We ran r2SCAN+rVV10 on C12H9F6N4P (P2_1) and found that its energy above hull is 252 meV/atom, its cohesive energy is 5.01 eV/atom and its density is 1.73 g/cm³. We ran r²SCAN on MgAl2TeO6 (C2/c) and found that its energy above hull is 72 meV/atom, its cohesive energy is 5.37 eV/atom, its density is 4.35 g/cm³ and its formation energy with spin-orbit coupling is -2.539 eV/atom. We ran r2SCAN+rVV10 on InBa3Sb3 (Pnma) and found that its energy above hull is 0.0 meV/atom, its cohesive energy is 3.65 eV/atom, its density is 5.43 g/cm³ and its formation energy with spin-orbit coupling is -1.125 eV/atom. When BaSeS (Cccm) is calculated with r2SCAN+rVV10, the energy above hull is 91 meV/atom, the cohesive energy is 4.25 eV/atom and the density is 4.50 g/cm³. We ran r²SCAN on RhCuNaF6 (P4_2nm) and found that its energy above hull is 25 meV/atom, its cohesive energy is 3.82 eV/atom and its density is 4.62 g/cm³. When Ac2ReO6 (P21/c) is calculated with r²SCAN, the energy above hull is 67 meV/atom, the cohesive energy is 6.41 eV/atom, the density is 8.44 g/cm³ and the formation energy with spin-orbit coupling is -2.889 eV/atom. We ran r2SCAN+rVV10 on C13H12N2O2 (P2_1) and found that its energy above hull is 291 meV/atom, its cohesive energy is 5.01 eV/atom and its density is 1.45 g/cm³. We ran r²SCAN on Ta2Pd3S8 (Pbam) and found that its energy above hull is 0.0 meV/atom, its cohesive energy is 4.82 eV/atom, its density is 5.74 g/cm³ and its formation energy with spin-orbit coupling is -0.830 eV/atom. When VKCs2F6 (R-3m) is calculated with r2SCAN+U, the energy above hull is 0.0 meV/atom and the density is 4.22 g/cm³. In the lab, VKCs2F6 (elpasolite, Fm-3m) shows a density of 4.2 g/cm³ (powder). We ran r2SCAN+U+rVV10 on MnHgNa2I6 (R3) and found that its energy above hull is 46 meV/atom, its density is 4.94 g/cm³ and its formation energy with spin-orbit coupling is -0.884 eV/atom. When RbNiSbF6 (P3) is calculated with r2SCAN+U, the energy above hull is 88 meV/atom, the density is 4.10 g/cm³ and the formation energy with spin-orbit coupling is -2.511 eV/atom. We ran r2SCAN+rVV10 on UAuNaTe3 (Cmcm) and found that its energy above hull is 8 meV/atom, its cohesive energy is 3.91 eV/atom, its density is 7.82 g/cm³ and its formation energy with spin-orbit coupling is -0.823 eV/atom. We ran r²SCAN on Au2Ba8Si (Cm) and found that its energy above hull is 91 meV/atom, its cohesive energy is 2.88 eV/atom, its density is 4.85 g/cm³ and its formation energy with spin-orbit coupling is -0.348 eV/atom. When Sr2GdSbO6 (P21/c) is calculated with r²SCAN, the energy above hull is 0.0 meV/atom, the cohesive energy is 5.61 eV/atom, the density is 6.37 g/cm³ and the formation energy with spin-orbit coupling is -2.890 eV/atom. Measurements on Sr2GdSbO6 (tetragonal) find a density of 6.42 g/cm³. When BiInO3 (Pcca) is calculated with r²SCAN, the energy above hull is 70 meV/atom, the cohesive energy is 4.14 eV/atom, the density is 7.91 g/cm³ and the formation energy with spin-orbit coupling is -1.405 eV/atom. We ran r2SCAN+U on Al4FeO7 (Cmcm) and found that its energy above hull is 81 meV/atom and its density is 3.34 g/cm³. We ran r²SCAN on AgBaF6 (P-1) and found that its energy above hull is 0.0 meV/atom, its cohesive energy is 3.53 eV/atom and its density is 5.17 g/cm³. When HfRbCsF6 (P-31c) is calculated with r²SCAN, the energy above hull is 41 meV/atom, the cohesive energy is 5.12 eV/atom, the density is 4.09 g/cm³ and the formation energy with spin-orbit coupling is -3.666 eV/atom. When C17H14O (P-1) is calculated with r2SCAN+rVV10, the energy above hull is 171 meV/atom, the cohesive energy is 5.26 eV/atom and the density is 1.33 g/cm³. We ran r²SCAN on InB5O8(OH)2 (C2) and found that its energy above hull is 0.0 meV/atom, its cohesive energy is 5.93 eV/atom and its density is 3.83 g/cm³. We ran r²SCAN on ErRbP2O7 (P2_1/c) (remark: 4f levels left out) and found that its energy above hull is 0.0 meV/atom and its density is 4.05 g/cm³. When HgTlBr3 (P2_1/m) is calculated with r2SCAN+rVV10, the energy above hull is 24 meV/atom, the cohesive energy is 2.21 eV/atom, the density is 6.51 g/cm³ and the formation energy with spin-orbit coupling is -0.663 eV/atom. When NbCa2N3 (C2/c) is calculated with r²SCAN, the energy above hull is 17 meV/atom, the cohesive energy is 5.56 eV/atom and the density is 3.87 g/cm³. When FeLi4H6 (R-3c) is calculated with r²SCAN, the energy above hull is 0.0 meV/atom, the cohesive energy is 2.67 eV/atom and the density is 1.77 g/cm³.